Calculated properties

Ti3W2O12 (Pbcn) by r2SCAN -> ε_elec from r2SCAN 4.47